r²SCAN run on Ni3ZnB2 (C2/m) finished: elastic constant (C44) = 111 GPa, elastic constant (C55) = 82.0 GPa, elastic constant (C66) = 134 GPa, elastic constant (C15) = -10.1 GPa, elastic constant (C25) = -0.6 GPa, elastic constant (C35) = 10.1 GPa
r²SCAN run on Ca₃IrSi₃ (Cmcm) finished: elastic constant (C44) = 55.2 GPa, elastic constant (C55) = 76.7 GPa, elastic constant (C66) = 30.7 GPa
r2SCAN+rVV10 run on TlCuTiTe₃ (P2₁/m) finished: elastic constant (C44) = 21.4 GPa, elastic constant (C55) = 18.5 GPa, elastic constant (C66) = 23.1 GPa, elastic constant (C15) = 2.7 GPa, elastic constant (C25) = -1.3 GPa, elastic constant (C35) = 14.3 GPa
r²SCAN run on Zn₂GeSe₄ (I4̄) finished: elastic constant (C16) = 2.2 GPa
r2SCAN+U run on CoAs2Te2O10 (P-1) finished: elastic constant (C24) = -4.4 GPa, elastic constant (C25) = 8.9 GPa, elastic constant (C26) = 34.8 GPa, elastic constant (C34) = -25.3 GPa, elastic constant (C35) = -12.8 GPa, elastic constant (C36) = -1.4 GPa
r2SCAN+rVV10 run on C₃₀H₂₄N₄ (P1̄) finished: elastic constant (C44) = 6.1 GPa, elastic constant (C55) = 4.4 GPa, elastic constant (C66) = 5.9 GPa, elastic constant (C14) = 2.0 GPa, elastic constant (C15) = -0.2 GPa, elastic constant (C16) = -3.7 GPa
r²SCAN run on Mg5AuIn4 (P4/mmm) finished: elastic constant (C11) = 73.9 GPa, elastic constant (C12) = 31.2 GPa, elastic constant (C13) = 47.6 GPa, elastic constant (C33) = 61.0 GPa, elastic constant (C44) = 15.6 GPa, elastic constant (C66) = 28.9 GPa
r²SCAN run on LaMgRh2Ga2 (P-3m1) finished: elastic constant (C11) = 190 GPa, elastic constant (C12) = 79.4 GPa, elastic constant (C13) = 64.2 GPa, elastic constant (C33) = 135 GPa, elastic constant (C44) = 44.0 GPa, elastic constant (C14) = 21.6 GPa
r²SCAN run on MgScCrS4 (Imma) finished: elastic constant (C11) = 130 GPa, elastic constant (C12) = 42.8 GPa, elastic constant (C13) = 64.8 GPa, elastic constant (C22) = 132 GPa, elastic constant (C23) = 67.5 GPa, elastic constant (C33) = 105 GPa
r²SCAN run on Sc2IrPd (P4/mmm) finished: elastic constant (C11) = 241 GPa, elastic constant (C12) = 104 GPa, elastic constant (C13) = 106 GPa, elastic constant (C33) = 234 GPa, elastic constant (C44) = 59.3 GPa, elastic constant (C66) = 28.8 GPa
r²SCAN run on Sr₈Sn₂Si (C2/m) finished: elastic constant (C11) = 30.4 GPa, elastic constant (C12) = 17.8 GPa, elastic constant (C13) = 14.8 GPa, elastic constant (C22) = 49.0 GPa, elastic constant (C23) = 16.5 GPa, elastic constant (C33) = 34.8 GPa
r2SCAN+rVV10 run on Ta₂Sb₅S₁₂ (C2/m) finished: elastic constant (C44) = 3.5 GPa, elastic constant (C55) = 8.5 GPa, elastic constant (C66) = 17.1 GPa, elastic constant (C15) = 17.0 GPa, elastic constant (C35) = 0.7 GPa
r2SCAN+rVV10 and r2SCAN run on ordered In₀.₅Al₀.₅As (R3m) finished: elastic constant (C11) = 121 GPa, elastic constant (C12) = 43.9 GPa, elastic constant (C13) = 37.0 GPa, elastic constant (C33) = 133 GPa, elastic constant (C44) = 30.8 GPa, elastic constant (C14) = -10.7 GPa
r²SCAN run on Sr₂PdAl₂ (C2/c) finished: elastic constant (C44) = 17.5 GPa, elastic constant (C55) = 16.5 GPa, elastic constant (C66) = 19.4 GPa, elastic constant (C15) = 5.8 GPa, elastic constant (C25) = -1.7 GPa, elastic constant (C35) = -15.8 GPa
r2SCAN+U run on MnVF₅ (C2/c) finished: elastic constant (C44) = 19.4 GPa, elastic constant (C55) = 62.3 GPa, elastic constant (C66) = 14.5 GPa, elastic constant (C15) = 59.0 GPa, elastic constant (C25) = -21.7 GPa, elastic constant (C35) = -18.3 GPa
r²SCAN run on Au₄GaSn₂Sb (P2/m) (remark: elastically unstable) finished: elastic constant (C46) = 24.0 GPa
r²SCAN run on Ta₃O₈ (Pmma) finished: elastic constant (C11) = 303 GPa, elastic constant (C13) = 162 GPa, elastic constant (C33) = 310 GPa
r²SCAN run on CuAgZn (P4/nmm) finished: elastic constant (C11) = 139 GPa, elastic constant (C12) = 109 GPa, elastic constant (C13) = 114 GPa, elastic constant (C33) = 131 GPa, elastic constant (C44) = 68.7 GPa, elastic constant (C66) = 71.1 GPa
r²SCAN run on AgCu₅F₁₂ (P1̄) finished: elastic constant (C45) = -1.8 GPa, elastic constant (C46) = -14.1 GPa, elastic constant (C56) = -1.6 GPa
r²SCAN run on La₂CuTiO₆ (P2₁/c) (remark: elastically unstable) finished: elastic constant (C46) = -18.5 GPa
r²SCAN run on Ba₂ZnGa₂ (Immm) finished: elastic constant (C44) = 13.8 GPa, elastic constant (C55) = 0.9 GPa, elastic constant (C66) = 24.1 GPa
r²SCAN run on YPt₅Al₂ (I4/mmm) finished: elastic constant (C11) = 275 GPa, elastic constant (C12) = 151 GPa, elastic constant (C13) = 150 GPa, elastic constant (C33) = 260 GPa, elastic constant (C44) = 87.1 GPa, elastic constant (C66) = 82.9 GPa
r²SCAN run on Mg₂ZnO₃ (Cc) finished: elastic constant (C46) = -27.5 GPa
r²SCAN run on Ca₃Ag (Cmcm) finished: elastic constant (C11) = 33.9 GPa, elastic constant (C12) = 21.4 GPa, elastic constant (C13) = 21.0 GPa, elastic constant (C22) = 34.2 GPa, elastic constant (C23) = 15.4 GPa, elastic constant (C33) = 32.3 GPa
r2SCAN+rVV10 and r2SCAN run on AgC2N3 (P3121) finished: elastic constant (C11) = 29.0 GPa, elastic constant (C12) = 13.6 GPa, elastic constant (C13) = 18.8 GPa, elastic constant (C33) = 48.6 GPa, elastic constant (C44) = 3.2 GPa, elastic constant (C14) = -3.7 GPa
r²SCAN run on BaMg₂ZnIn (I4mm) finished: elastic constant (C11) = 67.3 GPa, elastic constant (C12) = 12.8 GPa, elastic constant (C13) = 28.7 GPa, elastic constant (C33) = 45.4 GPa, elastic constant (C44) = 23.0 GPa, elastic constant (C66) = 18.4 GPa
r²SCAN run on Sc₅Mg₄Ti (P4/mmm) finished: elastic constant (C11) = 105 GPa, elastic constant (C12) = 11.4 GPa, elastic constant (C13) = 46.6 GPa, elastic constant (C33) = 70.8 GPa, elastic constant (C44) = 57.9 GPa, elastic constant (C66) = 18.0 GPa
r²SCAN run on YAlSi (Cmcm) finished: elastic constant (C11) = 191 GPa, elastic constant (C12) = 62.1 GPa, elastic constant (C13) = 36.5 GPa, elastic constant (C22) = 174 GPa, elastic constant (C23) = 38.2 GPa, elastic constant (C33) = 204 GPa
r²SCAN run on Ba₂IrPtSn₄ (Amm2) finished: elastic constant (C44) = 15.3 GPa, elastic constant (C55) = 22.3 GPa, elastic constant (C66) = 54.3 GPa
r²SCAN run on HfF4 (P21/c) finished: elastic constant (C44) = 47.0 GPa, elastic constant (C55) = 34.9 GPa, elastic constant (C66) = 104 GPa, elastic constant (C15) = -11.7 GPa, elastic constant (C25) = -4.9 GPa, elastic constant (C35) = -40.4 GPa
r2SCAN+rVV10 run on C₄H₆O₆ (P1̄) finished: elastic constant (C24) = 7.9 GPa, elastic constant (C25) = -7.3 GPa, elastic constant (C26) = -17.3 GPa, elastic constant (C34) = 8.1 GPa, elastic constant (C35) = -17.5 GPa, elastic constant (C36) = -13.2 GPa
r²SCAN run on Ca3MgRh (C2/m) finished: elastic constant (C44) = 25.4 GPa, elastic constant (C55) = 18.6 GPa, elastic constant (C66) = 9.2 GPa, elastic constant (C15) = -0.3 GPa, elastic constant (C25) = -1.7 GPa, elastic constant (C35) = -0.8 GPa